First-principles data

Formula	Case	Method	Remark	Total spin moment m_s of the cell [μB]	Largest local spin magnetic moment μ_spin [μB]
α-silicon nitride	silicon-site zinc (Zn_Si) (site 1 of 2), substitution level 1/12	SOGGA	doubtful: the moment doesn't fit the electron count, so bands are partly filled on this k-mesh	1.531	0.273